DFT results

compound	symmetry	case	method	remark	result
InGaAl2N4	P-42m	+0.8% equibiaxial strain in (110)	DFT (PBEsol)	-	energy relative to the unstrained cell 1.651 meV/atom; mean in-plane stress, positive in tension 2.921 GPa
Ag2ZnPbS4	I-4	-1.5% equibiaxial strain in (001)	PET-OMat-S (machine-learned potential)	-	energy relative to the unstrained cell 1.634 meV/atom; mean in-plane stress, positive in tension -0.687 GPa
CsRbHCl	R3m	+1.6% equibiaxial strain in (0001)	WC	-	energy relative to the unstrained cell 0.688 meV/atom; mean in-plane stress, positive in tension 0.293 GPa
TiVO4	I41md	+2% uniaxial strain along [100], other dimensions held	DFT (r2SCAN)	doubtful: the reference from which the result counts may be unsound	energy relative to the unstrained cell 4.093 meV/atom
ScVIr6	P4/mmm	[100], [001] shear strain component = +2.25%	PET-OMat-S (machine-learned potential)	-	energy relative to the unstrained cell 4.930 meV/atom; shear stress 4.748 GPa
Tl4SnSe8	R3m	-2.25% uniaxial strain along [0001]	SCAN+rVV10	-	energy relative to the unstrained cell 2.545 meV/atom; uniaxial stress, positive in tension -1.227 GPa
GaAlB2N4	R3m	+2% equibiaxial strain in (0001)	PET-MAD-S 1.6 (machine-learned potential)	-	energy relative to the unstrained cell 11.61 meV/atom; mean in-plane stress, positive in tension 10.70 GPa
HfCuPb	Pnma	-2% equibiaxial strain in (100)	MACE-MPA-0 (machine-learned potential)	doubtful: it relaxed to a cell whose proportions differ from the given one's by over 8%	energy relative to the unstrained cell 8.197 meV/atom; mean in-plane stress, positive in tension -3.332 GPa
YbScRh2Te2	P-4m2	under biaxial strain of +1% in the (001) plane, other dimensions fixed	PET-OMat-S (machine-learned potential)	-	energy relative to the unstrained cell 3.258 meV/atom; mean in-plane stress, positive in tension 2.267 GPa
tetradymite Bi2Te2S	-	[1-100], [0001] shear strain component = +3.38%	r2SCAN+rVV10	-	energy relative to the unstrained cell 1.554 meV/atom; shear stress 0.419 GPa
wurtzite CdSe	P63mc	under biaxial strain of +2% in the (10-10) plane, other dimensions fixed	Stillinger-Weber (force field)	-	energy relative to the unstrained cell 8.616 meV/atom; mean in-plane stress, positive in tension 2.421 GPa
Al5As4Sb	I-4	+0.8% uniaxial strain along [001]	GFN1-xTB (tight binding)	-	energy relative to the unstrained cell 0.208 meV/atom; uniaxial stress, positive in tension 0.368 GPa